When CaAgMgSi2 [I-4m2, no. 119] is calculated with mBEEF, the unit cell volume is 197.8 Å³, the number of atoms in the cell is 10 and the volume per atom is 19.78 Å³.
We ran HSE on In5Ga2Sb7 [I-4m2, no. 119] and found that its conventional cell volume (28 atoms) is 931.1 Å³.
We ran r²SCAN+rVV10 on YAg2In [Fm-3m, no. 225] and found that its conventional cell volume (16 atoms) is 330.6 Å³.
When GaB3Sb2As2 [Cm, no. 8] is calculated with SOGGA, the unit cell volume (Z = 2) is 280.9 Å³.
We ran AM05 on LiMgCoPb [F-43m, no. 216] and found that its unit cell volume (16 atoms) is 253.4 Å³ and its volume per atom is 15.84 Å³.
We ran r²SCAN on Zr8N8Te3Se [Imm2, no. 44] and found that its cell volume is 656.7 Å³ and its number of formula units Z is 2.
We ran rev-vdW-DF2 on CaMgP2Se6 [R3] and found that its volume of the conventional unit cell (hexagonal axes, Z = 3) is 758.7 Å³ and its volume per atom is 25.29 Å³.
When CsSrF3 [R-3c, no. 167] is calculated with GGA-PBEsol, the volume of the unit cell (hexagonal axes, 30 atoms) is 629.2 Å³ and the volume per atom is 20.97 Å³.